Calculated properties

Within PBEsol+DMFT, SbRuO3 [R3c] (in the unit cell of SbCrO3) is found to have an electronic specific heat coefficient of 8.820 mJ/(mol K²).

Within PBEsol+DMFT, MgCdRh2Ge [Cm] is found to have an electronic specific heat coefficient of 5.495 mJ/(mol K²).

Within DFT (r2SCAN), Ti2Pd3Au2 [C2/m] is found to have an energy above the convex hull of 84 meV atom⁻¹, an E_coh of 4.59 eV atom⁻¹, a N(EF) of 0.65 per eV per atom, a bare electronic specific heat coefficient γ of 10.64 mJ/(mol K²), a D_calc of 12.12 g/cm3 and a formation energy per atom including spin-orbit coupling of -0.533 eV atom⁻¹.

Within DFT (r2SCAN), Ti6Mn5Co [Immm] is found to have an energy above the convex hull of 13 meV atom⁻¹, an E_coh of 4.25 eV atom⁻¹, a N(EF) of 0.69 per eV per atom, a bare electronic specific heat coefficient γ of 19.6 mJ/(mol K²) and a D_calc of 6.38 g/cm3.

Within DFT (r2SCAN), Co5B16 [Pmma] is found to have a 50 K vibrational entropy of 4 J/(mol K), a 100 K vibrational entropy of 29 J/(mol K), a 200 K vibrational entropy of 122 J/(mol K), a 298 K vibrational entropy of 225 J/(mol K), a 600 K vibrational entropy of 494 J/(mol K) and a 1000 K vibrational entropy of 735 J/(mol K).

Within r2SCAN+rVV10, AuSb [Cmcm] is found to have an energy above the convex hull of 58 meV atom⁻¹, an E_coh of 3.29 eV atom⁻¹, a N(EF) of 0.41 per eV per atom, a bare electronic specific heat coefficient γ of 1.94 mJ/(mol K²), a D_calc of 11.15 g/cm3 and a formation energy per atom including spin-orbit coupling of 0.004 eV atom⁻¹.

Nb5Se8 [C2/m] was studied in DFT (r2SCAN), where its energy above the convex hull equals 65 meV atom⁻¹, its E_coh equals 5.01 eV atom⁻¹, its N(EF) equals 0.37 per eV per atom, its bare electronic specific heat coefficient γ equals 11.3 mJ/(mol K²) and its D_calc equals 6.48 g/cm3.

MgRuO3 [P6_322] was studied in PBEsol+DMFT, where its electronic specific heat coefficient equals 25.265 mJ/(mol K²).

NbRhAu [I4mm] was studied in DFT (r2SCAN), where its energy above the convex hull equals 0.0 meV atom⁻¹, its E_coh equals 5.45 eV atom⁻¹, its N(EF) equals 0.58 per eV per atom, its bare electronic specific heat coefficient γ equals 4.11 mJ/(mol K²), its D_calc equals 13.26 g/cm3 and its formation energy per atom including spin-orbit coupling equals -0.376 eV atom⁻¹.

RuCoNiAl3 [P4mm] was studied in PBEsol+DMFT, where its electronic specific heat coefficient equals 5.622 mJ/(mol K²).

La2CuGa [P4/mmm] was studied in DFT (r2SCAN), where its energy above the convex hull equals 76 meV atom⁻¹, its E_coh equals 4.01 eV atom⁻¹, its N(EF) equals 0.79 per eV per atom, its bare electronic specific heat coefficient γ equals 7.40 mJ/(mol K²) and its D_calc equals 6.68 g/cm3.

Within PBEsol+DMFT, iron monoaluminide (FeAl) [Imma] ((001)-plane biaxial strain: +3%) is found to have an electronic specific heat coefficient of 35.66 mJ/(mol K²).

Within DFT (r2SCAN), K2UZrS4 [P2/m] is found to have an energy above the convex hull of 29 meV atom⁻¹, an E_coh of 4.84 eV atom⁻¹, a N(EF) of 0.46 per eV per atom, a bare electronic specific heat coefficient γ of 8.80 mJ/(mol K²), a D_calc of 4.53 g/cm3 and a formation energy per atom including spin-orbit coupling of -1.754 eV atom⁻¹.

La9MgIn2 [P4/mmm] was studied in DFT (r2SCAN), where its energy above the convex hull equals 19 meV atom⁻¹, its E_coh equals 3.76 eV atom⁻¹, its N(EF) equals 1.09 per eV per atom, its bare electronic specific heat coefficient γ equals 30.8 mJ/(mol K²) and its D_calc equals 6.28 g/cm3.

arsenopyrite-type FeAsTe was studied in DFT (r2SCAN), where its Cv(50 K) equals 13.2 J/(mol K), its Cv(100 K) equals 39.3 J/(mol K), its Cv(200 K) equals 61.8 J/(mol K), its Cv(298 K) equals 68.4 J/(mol K), its Cv(600 K) equals 73.2 J/(mol K) and its Cv(1000 K) equals 74.1 J/(mol K).

ScZr2Al [I-4m2] was studied in DFT (r2SCAN), where its energy above the convex hull equals 51 meV atom⁻¹, its E_coh equals 5.00 eV atom⁻¹, its N(EF) equals 0.57 per eV per atom, its bare electronic specific heat coefficient γ equals 5.36 mJ/(mol K²) and its D_calc equals 5.00 g/cm3.

Within r2SCAN+rVV10, Cu2GaAlTe4 [I-42m] is found to have a 50 K vibrational entropy of 47.2 J/(mol K), a 100 K vibrational entropy of 121.6 J/(mol K), a 200 K vibrational entropy of 232.8 J/(mol K), a 298 K vibrational entropy of 306.4 J/(mol K), a 600 K vibrational entropy of 442.4 J/(mol K) and a 1000 K vibrational entropy of 543.2 J/(mol K).

Within DFT (r2SCAN), ScIrH3 [Cmcm] is found to have an energy above the convex hull of 0.0 meV atom⁻¹, an E_coh of 4.28 eV atom⁻¹, a N(EF) of 0.10 per eV per atom, a bare electronic specific heat coefficient γ of 1.20 mJ/(mol K²), a D_calc of 9.02 g/cm3 and a formation energy per atom including spin-orbit coupling of -0.645 eV atom⁻¹.

Within DFT (r2SCAN), FeNi3Ge [C2/c] is found to have an energy above the convex hull of 41 meV atom⁻¹, an E_coh of 4.66 eV atom⁻¹, a N(EF) of 0.46 per eV per atom, a bare electronic specific heat coefficient γ of 5.45 mJ/(mol K²) and a D_calc of 8.89 g/cm3.

Gd3NbO7 [C222_1] was studied in DFT (r2SCAN), where its Cv(50 K) equals 43 J/(mol K), its Cv(100 K) equals 102 J/(mol K), its Cv(200 K) equals 183 J/(mol K), its Cv(298 K) equals 221 J/(mol K), its Cv(600 K) equals 258 J/(mol K) and its Cv(1000 K) equals 268 J/(mol K).

Within DFT (r2SCAN), Sc2Rh2Al [Immm] is found to have an energy above the convex hull of 73 meV atom⁻¹, an E_coh of 5.46 eV atom⁻¹, a N(EF) of 0.49 per eV per atom, a bare electronic specific heat coefficient γ of 5.70 mJ/(mol K²) and a D_calc of 6.12 g/cm3.

SrAu2Sb2 [P2_1/m] was studied in r2SCAN+rVV10, where its energy above the convex hull equals 43 meV atom⁻¹, its E_coh equals 3.61 eV atom⁻¹, its N(EF) equals 0.26 per eV per atom, its bare electronic specific heat coefficient γ equals 3.10 mJ/(mol K²), its D_calc equals 9.49 g/cm3 and its formation energy per atom including spin-orbit coupling equals -0.580 eV atom⁻¹.

Within r2SCAN+U, harmonic, at constant volume, Ba3NiO4 [Pmmm] is found to have a harmonic isochoric heat capacity at 298 K from r2SCAN with a Hubbard U correction of 176.8 J/(mol K).

AlCoRhNi [Pmmm] was studied in PBEsol+DMFT, where its electronic specific heat coefficient equals 32.692 mJ/(mol K²).